DFT results

r2SCAN+rVV10 predicts that the lithium magnesium tin bromide Li2MgSnBr6 (space group R3) has an average electron effective mass of 0.86 m_0.